Calculated properties

monoclinic ordered PbZnS0.5TeSe0.5 (Pm) was studied in BEEF-vdW, where its formation energy equals -0.44 eV per atom. I4/mmm Ba2ZrS4(001) on I4/mmm CaO2(001) was studied in r²SCAN+rVV10 with HSE06 band edges, where its valence offset (film less substrate) equals 1.19 eV and its conduction offset (film less substrate) equals -2.55 eV. Within DFT (r2SCAN), monoclinic lithium thallium rhodium oxide (Li3TlRh2O6) (C2/m) is found to have an energy above hull of 48 meV/atom, a cohesive energy of 4.25 eV/atom, a density of 7.06 g/cm³ and a formation energy with spin-orbit coupling of -1.351 eV/atom. Within hybrid DFT (HSE06), tetragonal ordered Sn0.5Ge0.5O2 (I41md) is found to have a theoretical band gap of 3.06 eV. Within r²SCAN+U, tetragonal magnesium iron titanium oxide (MgFeTiO4) (P41) is found to have an energy above hull of 23 meV/atom and a density of 4.13 g/cm³. Within r²SCAN+rVV10, triclinic ordered Cs2Te1.5S1.5 (P1) is found to have a shear modulus of 9 GPa and a Young's modulus of 22 GPa. Within r²SCAN+rVV10, triclinic Yb(H2SO4)2(HSO4)2 (P-1) is found to have an elastic constant (C24) of 6.7 GPa, an elastic constant (C25) of 7.0 GPa, an elastic constant (C26) of 1.9 GPa, an elastic constant (C34) of 2.5 GPa, an elastic constant (C35) of -3.2 GPa and an elastic constant (C36) of 4.8 GPa. orthorhombic PbUO2(SeO3)2 (Pmc21) was studied in r²SCANh, where its theoretical band gap equals 3.14 eV. Within r²SCAN+U+rVV10, Fe11O12 (P-1) is found to have a largest atomic moment of 3.87 μB, a magnetisation of 0.00 T and a lead of parallel spins over the best other order of -54 meV per magnetic atom. A native N interstitial (N_i) in trigonal strontium magnesium nitride (SrMg2N2) (P-3m1) (growth conditions most conducive to defect formation) was studied in r²SCAN with HSE06 band edges, where its formation energy with Fermi level at valence band top (charge 0) equals 3.04 eV and its formation energy with Fermi level at valence band top (charge -1) equals 4.86 eV. CeZr7O16 (P1) (temperature: 300) was studied in Boltzmann equation in PET-OMat, on a structure that the potential relaxed and DFT didn't, where its share of the lattice thermal conductivity that is tunnelling between modes at 300 K by the Boltzmann equation in a learned potential equals 22.78 %, its share of the heat-carrying phonons' scattering that is by four-phonon collisions at 300 K by the Boltzmann equation in a learned potential equals 3.4 %, its free path beyond which half of the heat is carried at 300 K by the Boltzmann equation in a learned potential equals 21.5 nm, its lattice thermal conductivity along a at 300 K by the Boltzmann equation in a learned potential equals 3.86 W/(m K), its lattice thermal conductivity along b at 300 K by the Boltzmann equation in a learned potential equals 3.83 W/(m K) and its lattice thermal conductivity along c at 300 K by the Boltzmann equation in a learned potential equals 3.92 W/(m K). Within r²SCAN+U+rVV10, monoclinic tungsten chloride (WCl5) (C2/m) is found to have a magnetisation of 0.076 T. non-crystalline Si31Ba8.9Y2.5O23N34.5 was studied in r²SCAN+rVV10 (remark: a learned potential made the glass), where its harmonic heat capacity (100 K) equals 0.184 J/(g K), its harmonic heat capacity (150 K) equals 0.281 J/(g K), its harmonic heat capacity (200 K) equals 0.365 J/(g K), its harmonic heat capacity (250 K) equals 0.435 J/(g K), its harmonic heat capacity (300 K) equals 0.494 J/(g K) and its harmonic heat capacity (400 K) equals 0.580 J/(g K). Within r²SCAN+rVV10, triclinic C22H28I2N4Ni (P-1) is found to have an energy above hull of 143 meV/atom, a cohesive energy of 4.69 eV/atom, a density of 1.90 g/cm³ and a formation energy with spin-orbit coupling of -0.092 eV/atom. Within DFT (r2SCAN), a neutral missing Pt atom (v_Pt) in orthorhombic Sr-Mg-Pt compound SrMg2Pt (Cmcm) (Pt-rich limit) is found to have a unrelaxed formation energy of 2.89 eV and a change of net moment of 0.0 μB. Yb on La's site in amorphous La2Si2O7 was studied in hybrid DFT (HSE06) (remark: this method missed its lab check; a learned potential made the glass), where its standard deviation over sites of the vertical level above valence band (charge 0 to -1) equals 0.26 eV and its standard deviation over sites of the vertical level above valence band (charge -1 to 0) equals 0.31 eV. TiTaTe4 (P-3m1) was studied in r²SCAN+rVV10, where its lowest plasma frequency of any direction equals 1.33 eV, its highest plasma frequency of any direction equals 3.94 eV, its plasma frequency along a equals 3.94 eV, its plasma frequency along b equals 3.94 eV, its plasma frequency along c equals 1.33 eV and its root-mean-square Fermi velocity equals 4.31 10⁵ m/s. S on O's site next to W on Hf's site in monoclinic HfO2 (P21/c) was studied in DFT (r2SCAN) (remark: some electrons of S_O–W_Hf(-3) may be the host's own; a level of S_O–W_Hf may be missing), where its transition level above valence band (-1/-3) equals 4.49 eV. tetragonal Fe-Pd-Cu compound Fe2Pd9Cu (P4/mmm) was studied in DFT (r2SCAN), where its site moments (Fe) equals 3.55 μB. Rb2CaCeS4 (P2/m) was studied in r²SCAN+rVV10 shifted to the HSE06 gap, where its theoretical onset above band gap equals 0.43 eV, its onset of direct absorption at 10 per μm equals 3.03 eV, its direct absorption at 589 nm equals 0.00 per μm and its efficiency of an ideal solar cell 0.5 μm thick by direct absorption equals 9.8 %. tetragonal Sc-Ru-Al compound Sc4Ru5Al (P4/mmm) was studied in DFT (r2SCAN), where its absorption of a small sphere in water (400 to 700 nm) equals 17 μm²/μm³ and its absorption of a small sphere in water (700 to 1350 nm) equals 8.0 μm²/μm³. Within DFT (r2SCAN), orthorhombic calcium cadmium tin oxide (CaCdSnO4) (Imma) is found to have an electrons per atom (filled shells, O 2p) of 5.2 and a band centre from the valence band top (filled shells, O 2p) of -2.22 eV. Within DFT (r2SCAN), LiIr (P-6m2) is found to have a plasma frequency of 7.15 eV, a rms Fermi velocity of 6.69 ×10⁵ m/s, a resistivity times mean free path of 8.00 ×10⁻¹⁶ Ω m², a lowest plasma frequency of 0.51 eV, a highest plasma frequency of 8.75 eV and a resistivity times mean free path along best axis of 5.35 ×10⁻¹⁶ Ω m². Within r²SCAN with HSE06 band edges, a native Ba interstitial (Ba_i) in monoclinic BaZn2(PO4)2 (P21/c) (remark: further charges may be stable) is found to have a transition level above valence band (+2/+1) of 4.18 eV and a transition level below conduction band (+2/+1) of 1.93 eV. Electrons in 6R-CaSi2 (R-3m) was studied in r²SCAN + spin-orbit coupling (remark: The undoped crystal's own electrons and holes change the coefficient by 10 μV/K or more up to 10²¹ per cm³ at 300 K, up to 10²¹ at 600 K and up to 10²¹ at 900 K, and the second set's often at heavier doping and lower temperature too. Those values hang on the overlap, and on giving electrons and holes the same relaxation time. r2SCAN can close a real gap. HSE06 gives these bands no gap), where its highest power factor over relaxation time (600 K) equals 5.8 ×10¹⁰ W/(m K² s). SrAg2RuF8 (P2/m) was studied in DFT (r2SCAN), where its hole mass (at 4° from c) equals 22 m_e. Within DFT (r2SCAN), non-crystalline TaN (atomic ratio Ta:N = 66:34) (remark: a learned potential made the glass; some cells are partly ordered) is found to have a harmonic heat capacity (100 K) of 0.102 J/(g K), a harmonic heat capacity (150 K) of 0.129 J/(g K), a harmonic heat capacity (200 K) of 0.148 J/(g K), a harmonic heat capacity (250 K) of 0.160 J/(g K), a harmonic heat capacity (300 K) of 0.170 J/(g K) and a harmonic heat capacity (400 K) of 0.181 J/(g K). A slab cut parallel to the (010) plane of Zr-Zn-Al compound Zr2ZnAl (thickness: approx. 8 Å, indexing: ordered cell, substitution: Sn for outermost Al) was studied in hybrid DFT (HSE06), where its density of states within about 0.2 eV of the Fermi level equals 0.764 states/eV per atom. rhombohedral strontium erbium rhodium oxide (Sr3ErRhO6) (R-3c) (calculated at 600 K) was studied in DFT (r2SCAN), where its median free path (heat carriers) equals 14 nm, its median speed (heat carriers) equals 2.9 km/s and its median lifetime (heat carriers) equals 4.0 ps. Within DFT (r2SCAN), orthorhombic niobium aluminum carbide (Nb3AlC) (Cmcm) is found to have a mean Bader charge (Nb) of 0.79 e, a mean Bader charge (Al) of -0.47 e and a mean Bader charge (C) of -1.90 e. Within DFT (r2SCAN), rhombohedral magnesium gallium sulfide (Mg3Ga2S6) (R-3m) is found to have a magnetic moment of 0.00 μB per atom. rhombohedral CdLaLuSiO6 (R3) was studied in DFT-PBEsol, where its bulk modulus equals 156 GPa.